Calculated properties

DFT-r2SCAN predicts that OsRuRh8 in P2/m, no. 10 (-3% (100) biaxial strain) (remark: doubtful) has an elastic strain energy of 54.93 meV/atom.
HSE06+SOC predicts that conduction electrons in cubic PbZrO3 has a thermopower at 300 K for a doping level of 1e+18 cm⁻³ of -443 μV/K, a thermopower at 300 K for a doping level of 1e+19 cm⁻³ of -250 μV/K, a thermopower at 300 K for a doping level of 1e+20 cm⁻³ of -91 μV/K and a thermopower at 300 K for a doping level of 1e+21 cm⁻³ of -24 μV/K.
r2SCAN+rVV10 predicts that Ba7BiSe5 in Cmcm, no. 63 has a total spin moment M_spin with spin–orbit coupling (SOC) of 0.94 μB per formula unit.
r2SCAN+rVV10 gives hexagonal TaSi2(0001) on hexagonal Ti5Si3(0001) an interfacial work of separation of 3.86 J/m², a minimum atom–atom distance between film and substrate of 2.46 Å and a ΔΦ (TaSi2 relative to Ti5Si3) of 1.46 eV.
DFT-r2SCAN gives Pd substituting for Ni at the type-B NiSi2(111)/Si(111) interface (1.95 x 10^14 cm^-2) (remark: another sort of site lies lower; an idealized interface; this method failed its lab check) a dopant energy at the interface relative to that in bulk NiSi2 of -0.32 eV and an n-type SBH modulation by the interfacial dopant, relative to the undoped contact of -0.04 eV.
DFT-r2SCAN predicts that Y2Ni3PtGa2 in P3m1, no. 156 has a shortest Ni–Ga bond length of 2.46 Å, a shortest Pt–Ga bond length of 2.53 Å and a shortest Y–Ni bond length of 2.71 Å.
r2SCAN with HSE06 band edges predicts that Si on N's site in β-Ge3N4 in P63/m (site 6h at 0.33 0.3 0.25) has a N_unpaired (q = +2) of 1, a N_unpaired (q = +1) of 0.00, a N_unpaired (q = 0) of 1 and a N_unpaired (q = -1) of 0.00.
r2SCAN+SOC predicts that Rh6Sn5B2 in P-62m, no. 189 (remark: The undoped crystal's own electrons and holes change the coefficient by 10 μV/K or more up to 10²¹ per cm³ at 300 K, up to 10²¹ at 600 K and up to 10²¹ at 900 K, and the second set's often at heavier doping and lower temperature too. Those values hang on the overlap, and on giving electrons and holes the same relaxation time. r2SCAN can close a real gap. HSE06 gives these bands no gap) has a number density of carriers of each sign without doping at 300 K of 1.6e+21 per cm³, a number density of carriers of each sign without doping at 600 K of 1.6e+21 per cm³ and a number density of carriers of each sign without doping at 900 K of 1.8e+21 per cm³.
r2SCAN shifted to the HSE06 gap gives Zr2ON2 in P1, no. 1 a photon energy hν at the 1 per micron onset of direct absorption of 3.36 eV, a calculated blueshift of the absorption onset from the bandgap of 0.50 eV, a photon energy hν at the 10 per micron onset of direct absorption of 3.94 eV, a coefficient of direct absorption for 589 nm light of 0.00 per μm and a photovoltaic efficiency limit of a 0.5 μm film from direct optical transitions of 2.1 %.
r2SCAN+rVV10 gives SnC2O4 in C2/c, no. 15 an average volume per atom of 13.3 Å3/atom.
PET-OMAD-S (machine-learned potential) predicts that Y2C3N6 in C2/m, no. 12 (-3% (001) biaxial strain) has an elastic strain energy of 11.71 meV/atom and an average in-plane stress (tensile positive) of -5.254 GPa.
DFT-r2SCAN predicts that Ir2Ga2Si in P-3m1, no. 164 has a shortest Ir–Si bond length of 2.47 Å and a shortest Ir–Ga bond length of 2.54 Å.
Stillinger-Weber (force field) predicts that CdZn3S3Se in R3m, no. 160 (shear strain of +4.5% between the [0001] and [11-20] directions) has a lowest ω_opt(Γ) (< 0 if imaginary) of 60.41 cm-1.
r2SCAN+rVV10 and r2SCAN gives TaIrSe4 in Cm a ν of the strongest IR band of 126 cm-1, an intensity of the strongest IR band of 275 km/mol, a summed IR intensity ΣI_IR of 727 km/mol and a largest ωLO among the polar modes of 290 cm-1.
strained cells' stresses (r2SCAN) gives BaZrN2 in P4/nmm a P-wave modulus M as provided to AMSET of 164 GPa.
revTPSS predicts that a (11-20) slab of MgAcReO6 in P312, no. 149 (5.2 Å thick film) has a surface ionization potential of 6.17 eV.
r2SCAN+rVV10 gives CsGdHgSe3 in Cmcm, no. 63 an electric field gradient (EFG) Vzz at cesium nuclei of 5.16 ×10²¹ V/m², a ηQ(Cs) of 0.02, an absolute value of the nuclear quadrupole coupling constant of cesium of 0.428 MHz, a position of the highest-frequency peak in the cesium NQR spectrum of 0.092 MHz and an electric field gradient (EFG) Vzz at gadolinium nuclei of 7.17 ×10²¹ V/m².
TM gives Ca2BiI in P4/mmm, no. 123 a ΔEf of -1.19 eV/atom.
r2SCAN+rVV10 and r2SCAN gives PrOI in P4/nmm a ν of the strongest IR band of 345 cm-1, an intensity of the strongest IR band of 1333 km/mol, a summed IR intensity ΣI_IR of 1788 km/mol and a largest ωLO among the polar modes of 536 cm-1.
DFT-r2SCAN predicts that TiCoZn2 in P21/m has a nearest-neighbour Zn–Zn distance of 2.51 Å and a shortest Ti–Co bond length of 2.52 Å.
r2SCAN with HSE06 band edges predicts that the Zn_Zr defect in HfZrO4 in P21, no. 4 (remark: further charges may be stable) has an E(0/-2) - E_VBM of 1.25 eV and an E_CBM - E(0/-2) of 4.46 eV.
DFT-r2SCAN predicts that CaBe2P2 in P-3m1, no. 164 has a ΔEf of -0.86 eV/atom.
PET-OMat-S (machine-learned potential) predicts that FePd2Ni5 in I4/mmm, no. 139 has an average volume per atom of 12.1 Å3/atom.
DFT-r2SCAN predicts that InAlMoO6 in P42nm, no. 102 (at T = 600 K) has a frequency ω at which the normalized cumulative κL reaches 50% of 81 cm-1 and a frequency ω at which the normalized cumulative κL reaches 90% of 227 cm-1.
DFT-r2SCAN predicts that SrMnAl9 in P63/mmc has an average volume per atom of 18.2 Å3/atom.
DFT-HSE06 gives Ti11O14 in P-1, no. 2 a largest magnitude of the magnetisation integrated over one Ti-centred atomic sphere of 0.85 μ_B.
DFT-r2SCAN predicts that CsLi5Bi2 in P3m1, no. 156 has an average volume per atom of 28.9 Å3/atom.
r2SCAN+rVV10 gives C7H7NO3 in P-1 a bulk modulus B of 18 GPa.
DFT-PBEsol predicts that a (11-20) slab of Sc2N in R-3m, no. 166 (4.8 Å thick film) has a surface energy γ of 1.86 J/m².
DFT-r2SCAN predicts that Zr5RuSb3 in P63/mcm, no. 193 has a ΔEf of -0.72 eV/atom.
DFT-r2SCAN gives La8Ni2C in C2/m, no. 12 a N(EF) of 0.99 per eV per atom.
DFT-HSE06 predicts that ErTmAg2S4 in P2/m, no. 10 (remark: 4f levels left out) has a calculated band gap Eg of 3.03 eV.